According to r2SCAN, KGeNbO5 (space group C2/c) has a K 3p orbital occupancy per atom of 6.0, a mean energy of the filled potassium 3p states measured from the valence band edge of -10.30 eV, a Ge 4s orbital occupancy per atom of 0.5, a mean energy of the filled germanium 4s states measured from the valence band edge of -6.86 eV, a Ge 4p orbital occupancy per atom of 0.9 and a mean energy of the filled germanium 4p states measured from the valence band edge of -3.77 eV. According to HSE06, interstitial Zn in amorphous Si3N4 (mean over sites) (remark: this method missed its lab check in oxides; a learned potential made the glass) has a vertical level position in the gap measured from EV, charge change +1 to +2 of 0.76 eV, a vertical charge transition level below the CBM, charge +1 to +2 of 3.42 eV, a vertical level position in the gap measured from EV, charge change +1 to 0 of 3.21 eV, a vertical charge transition level below the CBM, charge +1 to 0 of 0.97 eV, a vertical level position in the gap measured from EV, charge change 0 to +1 of 0.67 eV and a vertical charge transition level below the CBM, charge 0 to +1 of 3.54 eV. At the r2SCAN level, TiNiRhIn (space group I4̄m2) shows an elastic modulus c11 of 207 GPa, an elastic modulus c12 of 158 GPa, an elastic modulus c13 of 158 GPa, an elastic modulus c33 of 236 GPa, an elastic modulus c44 of 81.7 GPa and an elastic modulus c66 of 112 GPa. According to r2SCAN+D3(BJ), BiTeI (space group C2/m) has a frequency of the lowest Γ-point optical mode (negative values denote imaginary frequencies) of 34.53 cm⁻¹.